DFT results

crystal & space group & system & theory & remark & result \\
\hline
tetragonal LaPd2Au & P4/mmm & - & DFT (r2SCAN) & - & first-neighbor distance r(La–Pd) 3.00 angstrom; first-neighbor distance r(Pd–Au) 3.00 angstrom \\
Be4TeO3 & Amm2 & - & TM & - & calculated band gap 0.00 eV \\
tetragonal FeSn2 & I4/mcm & rhodium replacing iron, 1 out of 8 & HISS & not the ground state & N(E) within ~0.4 eV of EF 0.324 states/eV per atom; spin polarization ratio near the Fermi energy -0.94 %; net spin magnetisation per cell 17.84 μB; maximum local spin moment 3.030 μB \\
hexagonal ScCu2Zn9 & P6/mmm & - & DFT (r2SCAN) & - & principal component of the electric field gradient at the scandium site -0.58 ×10²¹ V/m²; ηQ(Sc) 0.00; absolute value of the nuclear quadrupole coupling constant of scandium 3.07 MHz; highest zero-field quadrupole resonance frequency of the Sc nuclei 0.657 MHz; principal component of the electric field gradient at the copper site 1.84 ×10²¹ V/m²; ηQ(Cu) 0.00 \\